{"formula": "Pt5Zn3", "sg": "Cmmm", "case": "uniaxially strained by -1% along [001]", "xc": "MACE-MPA-0 (machine-learned potential)", "E_strained − E_unstrained [meV atom⁻¹]": 0.597, "uniaxial stress (+ tensile, − compressive) [GPa]": -1.269}
{"formula": "Cu2O", "sg": "Pn-3m", "case": "+6.75% shear strain between [110] and [001]", "xc": "PET-OMAD-S (machine-learned potential)", "E_strained − E_unstrained [meV atom⁻¹]": -0.415, "τ [GPa]": 0.044}
{"formula": "GaAl3Sb3As", "sg": "Pmm2", "case": "(100) plane strained biaxially by +0.75%", "xc": "DFT (r2SCAN)", "E_strained − E_unstrained [meV atom⁻¹]": 1.224, "average in-plane normal stress (+ tensile, − compressive) [GPa]": 0.938}
{"formula": "barium hexafluorostannate", "sg": "Fm-3m", "case": "(001) plane strained biaxially by +1.6%", "xc": "DFT (PBEsol)", "E_strained − E_unstrained [meV atom⁻¹]": 4.093, "average in-plane normal stress (+ tensile, − compressive) [GPa]": 1.650}
{"formula": "GeSiO4", "sg": "P-421m", "case": "(001) plane strained biaxially by -0.8%", "xc": "PET-OMAD-S (machine-learned potential)", "E_strained − E_unstrained [meV atom⁻¹]": 1.502, "average in-plane normal stress (+ tensile, − compressive) [GPa]": -3.575}
{"formula": "zinc-blende InSb", "sg": "F-43m", "case": "-2% uniaxial strain along [110]", "xc": "DFT (r2SCAN)", "E_strained − E_unstrained [meV atom⁻¹]": 2.651, "uniaxial stress (+ tensile, − compressive) [GPa]": -1.231}
{"formula": "CeLaCd3Pb3", "sg": "P-4m2", "case": "(100) in-plane biaxial strain of +2.4%, no out-of-plane cell relaxation", "xc": "SevenNet-0 (machine-learned potential)", "E_strained − E_unstrained [meV atom⁻¹]": 10.66, "average in-plane normal stress (+ tensile, − compressive) [GPa]": 2.372}
{"formula": "antiperovskite Ba3SnO", "sg": "Pm-3m", "case": "-3% uniaxial strain along [001]", "xc": "MACE-MPA-0 (machine-learned potential)", "E_strained − E_unstrained [meV atom⁻¹]": 6.416, "uniaxial stress (+ tensile, − compressive) [GPa]": -2.124}
{"formula": "CdZnSSe", "sg": "Pmm2", "case": "(001) in-plane biaxial strain of +2.4%, no out-of-plane cell relaxation", "xc": "Stillinger-Weber (force field)", "E_strained − E_unstrained [meV atom⁻¹]": 13.01, "average in-plane normal stress (+ tensile, − compressive) [GPa]": 3.519}
{"formula": "CrFeH", "sg": "Pmma", "case": "(100) in-plane biaxial strain of +1.5%, no out-of-plane cell relaxation", "xc": "PET-MAD-S 1.6 (machine-learned potential)", "E_strained − E_unstrained [meV atom⁻¹]": 5.861, "average in-plane normal stress (+ tensile, − compressive) [GPa]": 7.977}
{"formula": "Sc4Pt3Zn", "sg": "P4/mmm", "case": "(001) plane strained biaxially by -0.8%", "xc": "PET-OMat-S (machine-learned potential)", "E_strained − E_unstrained [meV atom⁻¹]": 1.104, "average in-plane normal stress (+ tensile, − compressive) [GPa]": -1.196}
{"formula": "Mg2Si", "sg": "Fm-3m", "case": "+4.5% shear strain between [001] and [110]", "xc": "DFT (PBEsol)", "E_strained − E_unstrained [meV atom⁻¹]": 6.013, "τ [GPa]": 2.010}
{"formula": "Nb5Cr", "sg": "Cmmm", "case": "(001) plane strained biaxially by +1%", "xc": "SevenNet-l3i5 (machine-learned potential)", "E_strained − E_unstrained [meV atom⁻¹]": 1.703, "average in-plane normal stress (+ tensile, − compressive) [GPa]": 1.571}
{"formula": "NaLi2AcP2", "sg": "P-3m1", "case": "(0001) in-plane biaxial strain of -4.5%, no out-of-plane cell relaxation", "xc": "DFT (PBEsol)", "E_strained − E_unstrained [meV atom⁻¹]": 38.23, "average in-plane normal stress (+ tensile, − compressive) [GPa]": -7.577}
{"formula": "CdAl4Sb4Se", "sg": "R3m", "case": "uniaxially strained by -1.2% along [11-20]", "xc": "PET-MAD-S 1.6+D3(BJ) (machine-learned potential)", "E_strained − E_unstrained [meV atom⁻¹]": 0.828, "uniaxial stress (+ tensile, − compressive) [GPa]": -0.787}
{"formula": "rhombohedral barium titanate", "case": "(0001) in-plane biaxial strain of +2.4%, no out-of-plane cell relaxation", "xc": "rigid-ion Morse (force field)", "remark": "doubtful", "E_strained − E_unstrained [meV atom⁻¹]": 17.66, "average in-plane normal stress (+ tensile, − compressive) [GPa]": 8.706}
{"formula": "Al2CS", "sg": "P-4m2", "case": "under +4.5% shear between [001] and [110]", "xc": "DFT (PBEsol)", "E_strained − E_unstrained [meV atom⁻¹]": 7.928, "τ [GPa]": 3.721}
{"formula": "Ag2GaBO4", "sg": "I-4", "case": "(001) plane strained biaxially by +1.5%", "xc": "MACE-MPA-0+D3(BJ) (machine-learned potential)", "E_strained − E_unstrained [meV atom⁻¹]": 1.728, "average in-plane normal stress (+ tensile, − compressive) [GPa]": 1.553}
{"formula": "CsK3AuCl3", "sg": "Pm-3m", "case": "(111) plane strained biaxially by +1.5%", "xc": "SCAN+rVV10", "E_strained − E_unstrained [meV atom⁻¹]": 0.735, "average in-plane normal stress (+ tensile, − compressive) [GPa]": 0.264}
{"formula": "potassium tantalate", "sg": "Pm-3m", "case": "uniaxially strained by +1.5% along [110]", "xc": "DFT (r2SCAN)", "E_strained − E_unstrained [meV atom⁻¹]": 2.539, "uniaxial stress (+ tensile, − compressive) [GPa]": 4.483}
{"formula": "HfScCu2Si2", "sg": "P21/m", "case": "(100) in-plane biaxial strain of +2.4%, no out-of-plane cell relaxation", "xc": "PET-OMAD-S (machine-learned potential)", "E_strained − E_unstrained [meV atom⁻¹]": 15.99, "average in-plane normal stress (+ tensile, − compressive) [GPa]": 6.756}
{"formula": "BiSbGeO5", "sg": "Cm", "case": "uniaxial strain ∥ [001]: +2.4%, transverse dimensions constant", "xc": "DFT (r2SCAN)", "E_strained − E_unstrained [meV atom⁻¹]": 3.270, "uniaxial stress (+ tensile, − compressive) [GPa]": 2.879}
{"formula": "CuCdAlS3", "sg": "Cm", "case": "(001) plane strained biaxially by -1%", "xc": "optB88-vdW", "E_strained − E_unstrained [meV atom⁻¹]": 0.989, "average in-plane normal stress (+ tensile, − compressive) [GPa]": -0.858}
{"formula": "Y8C2BiPb3", "sg": "Amm2", "case": "(001) plane strained biaxially by -0.8%", "xc": "PET-MAD-S 1.6 (machine-learned potential)", "E_strained − E_unstrained [meV atom⁻¹]": 1.706, "average in-plane normal stress (+ tensile, − compressive) [GPa]": -1.280}